Calculated properties

## La2CuPdO6 (P2_1/c)
r2SCAN meta-GGA results
energy above hull: 0.0 meV/atom
cohesive energy: 5.52 eV/atom
states at Fermi level: 0.21 per eV per atom
unenhanced Sommerfeld coefficient: 5.0 mJ/(mol K²)
density: 7.34 g/cm³

## LaCuON (P4/nmm)
r2SCAN meta-GGA results
energy above hull: 382 meV/atom
cohesive energy: 5.28 eV/atom
states at Fermi level: 0.12 per eV per atom
unenhanced Sommerfeld coefficient: 1.16 mJ/(mol K²)
density: 6.70 g/cm³

## KNi2In9 (P6/mmm)
r2SCAN meta-GGA results
energy above hull: 11 meV/atom
cohesive energy: 2.84 eV/atom
states at Fermi level: 0.30 per eV per atom
unenhanced Sommerfeld coefficient: 8.4 mJ/(mol K²)
density: 6.88 g/cm³

## Li2IrO4 (C2/m)
r2SCAN meta-GGA results
energy above hull: 57 meV/atom
cohesive energy: 4.45 eV/atom
states at Fermi level: 0.21 per eV per atom
unenhanced Sommerfeld coefficient: 3.43 mJ/(mol K²)
density: 5.80 g/cm³
formation energy with spin-orbit coupling: -1.382 eV/atom

## La2CoGa7 (P-4m2)
r2SCAN meta-GGA results
energy above hull: 46 meV/atom
cohesive energy: 3.79 eV/atom
states at Fermi level: 0.32 per eV per atom
unenhanced Sommerfeld coefficient: 7.5 mJ/(mol K²)
density: 6.99 g/cm³

## DyMn2 (Cmcm)
r2SCAN meta-GGA results
energy above hull: 12 meV/atom
states at Fermi level: 0.80 per eV per atom
unenhanced Sommerfeld coefficient: 5.67 mJ/(mol K²)
density: 7.77 g/cm³
net moment without 4f moments: 0.03 μB per formula unit

## AgZnAl (Imm2)
r2SCAN meta-GGA results
energy above hull: 46 meV/atom
cohesive energy: 2.64 eV/atom
states at Fermi level: 0.20 per eV per atom
unenhanced Sommerfeld coefficient: 1.41 mJ/(mol K²)
density: 7.03 g/cm³

## YPt2B (P6222)
r2SCAN meta-GGA results
energy above hull: 0.0 meV/atom
cohesive energy: 6.52 eV/atom
states at Fermi level: 0.20 per eV per atom
unenhanced Sommerfeld coefficient: 1.88 mJ/(mol K²)
density: 12.49 g/cm³
formation energy with spin-orbit coupling: -1.075 eV/atom